DFT results

Task: estimate the OFR2 result for NaSnH in P2₁/m, #11.
Answer: unit cell volume 124.4 Å³ and number of atoms in the cell 6

Q: What does RPBE give for 6H-B phase of Ba₃NiSb₂O₉?
A: The unit cell volume (30 atoms) is 447.0 Å³.

Task: estimate the PET-OMat-S (machine-learned potential) result for Ru₂PtNi in Cmmm, #65.
Answer: unit cell volume 109.0 Å³, number of formula units Z 2 and volume per atom 13.63 Å³

Task: estimate the DFT (r2SCAN) result for In₃P₂As in P3m1, #156.
Answer: unit cell volume 159.8 Å³ and number of atoms in the cell 6

Task: estimate the r2SCAN+rVV10 result for NbSeF₂ in P1̄, #2.
Answer: unit cell volume (Z = 20) 1468 Å³ and volume per atom 18.35 Å³

Task: estimate the SevenNet-0 (machine-learned potential) result for Pb₂TiNbO₆ in P4/mmm, #123.
Answer: unit cell volume 132.7 Å³, number of atoms in the cell 10 and volume per atom 13.27 Å³

Q: What does SevenNet-0 (machine-learned potential) give for CaMg2P2O8 in R-3?
A: The unit cell volume (hexagonal axes, 39 atoms) is 438.1 Å³.

Task: estimate the DFT (r2SCAN) result for TaV₄Tc₃ in Im3̄m, #229.
Answer: unit cell volume (16 atoms) 224.3 Å³ and volume per atom 14.02 Å³

Q: What does DFT-PBEsol give for Fe2CoPt3 in Cmmm?
A: The unit cell volume is 318.3 Å³, the number of formula units Z is 4 and the volume per atom is 13.26 Å³.

Task: estimate the PET-OMat-S (machine-learned potential) result for Ni₃Pd₃Sn₂ in Pm, #6.
Answer: unit cell volume 118.2 Å³ and number of formula units Z 1

Task: estimate the MACE-MPA-0 (machine-learned potential) result for CaSrMn2O6 in P4/mmm (remark: not the ground state).
Answer: unit cell volume 113.1 Å³ and number of formula units Z 1

Task: estimate the DFT (r2SCAN) result for Mg₂PdSb in F4̄3m, #216.
Answer: unit cell volume 313.9 Å³ and number of formula units Z 4